potassium lithium protactinium sulfide K3LiPa2S6 (space group #12) by r2SCAN+rVV10 shifted to the HSE06 gap → long-wavelength limit of the optical refractive index n_∞ 2.10, high-frequency relative permittivity 4.41, real part of the complex refractive index at 589 nm 2.23, Δn (long-wavelength limit) 0.106, birefringence (λ = 589 nm) 0.140, direct absorption onset at α = 1 μm⁻¹ 2.21 eV
R-3c RhF3(01-12) grown on R-3c Al2O3(01-12) by r2SCAN+rVV10 → work of separation 1.77 J/m^2, shortest interatomic distance across the interface 1.72 Å, interface dipole barrier 2.19 eV